* Hf4 Mn1 Zn3 in P4/mmm: DFT-r2SCAN σ_abs/V for a small spherical nanoparticle in water at λ = 400–700 nm 11 μm²/μm³, σ_abs/V for a small spherical nanoparticle in water at λ = 700–1350 nm 3.8 μm²/μm³
* Ag2 Ca1 Ga4 in C2/m: DFT-r2SCAN σ_abs/V for a small spherical nanoparticle in water at λ = 400–700 nm 12 μm²/μm³, σ_abs/V for a small spherical nanoparticle in water at λ = 700–1350 nm 3.5 μm²/μm³